DFT results

[DFT-r2SCAN] AlSi [R-3m]: cell volume V (hexagonal axes) = 254.3 Å³, number of formula units Z = 6, volume per atom = 21.19 Å³
[DFT-r2SCAN] SrPd2Sn2 [P4/nmm]: volume of the unit cell = 232.7 Å³, number of atoms in the cell = 10
[DFT-HSE06] Li3Nb2Mo2Ru4GaGe3 [Cm]: volume of the unit cell = 427.5 Å³, number of formula units Z = 2, volume per atom = 14.25 Å³
[PET-MAD-S 1.6 (machine-learned potential)] coesite (silicon dioxide) [C2/c]: conventional cell volume = 549.6 Å³, number of formula units Z = 16, volume per atom = 11.45 Å³
[r²SCAN+rVV10] C20H14F2 [P21/c]: volume of the unit cell = 655.9 Å³, number of formula units Z = 2
[MACE-MPA-0 (machine-learned potential)] CdCu4S5 [I-4]: volume of the unit cell (Z = 2) = 386.8 Å³
[r²SCAN+D4] CNF5 [P1]: unit cell volume = 89.25 Å³, number of formula units Z = 1, volume per atom = 12.75 Å³
[DFT-r2SCAN] LiZrPt2 [Fm-3m]: volume of the conventional unit cell (Z = 4) = 260.5 Å³
[DFT-r2SCAN] Mn2Ga5 [P4/mbm]: cell volume V = 207.9 Å³, number of atoms in the cell = 14
[DFT-r2SCAN] CuAs2 [Pnnm]: unit cell volume = 104.0 Å³, number of formula units Z = 2, volume per atom = 17.33 Å³
[optB86b-vdW] rock-salt yttrium mononitride: cell volume V = 116.1 Å³, number of atoms in the cell = 8
[vdW-DF-cx] ZrRuAl2 [F-43m]: unit cell volume (Z = 4) = 254.5 Å³
[DFT-r2SCAN] Cs2KRbAu4Se4 [Imm2]: unit cell volume = 828.7 Å³, number of atoms in the cell = 24
[DFT-r2SCAN] Cu3AsS4 [Pmm2]: unit-cell volume = 146.6 Å³, number of formula units Z = 1, volume per atom = 18.32 Å³
[DFT-r2SCAN] InNbWN4 [Cm]: volume of the conventional unit cell = 1047 Å³, number of formula units Z = 12
[DFT-r2SCAN] Ba2N2Cl [C2/c]: volume of the unit cell (20 atoms) = 473.0 Å³
[PET-OMAD-S (machine-learned potential)] Sn2GePb [Pmm2]: volume of the conventional unit cell (Z = 1) = 132.7 Å³
[DFT-PBEsol] PdTe [P42/mmc]: unit cell volume = 106.6 Å³, number of atoms in the cell = 4
[DFT-r2SCAN] LaAgPt2Zn2 [Cccm]: unit-cell volume (24 atoms) = 443.4 Å³
[r²SCAN+rVV10] NbWS4 [Pm]: unit-cell volume = 112.1 Å³, number of formula units Z = 1, volume per atom = 18.69 Å³
[DFT-PBEsol] InAl5P3Sb3 [P3m1]: volume of the conventional unit cell = 303.7 Å³, number of atoms in the cell = 12, volume per atom = 25.31 Å³
[CHGNet 0.3.0 (machine-learned potential)] layered perovskite Sr2MoO4 [I4/mmm]: unit cell volume (Z = 2) = 210.0 Å³, volume per atom = 15.00 Å³
[SevenNet-l3i5 (machine-learned potential)] LaFeCuAl5 [C2]: cell volume = 279.5 Å³, number of formula units Z = 2
[DFT-r2SCAN] lutetium oxycarbonate [Fmm2]: cell volume = 369.9 Å³, number of formula units Z = 4, volume per atom = 11.56 Å³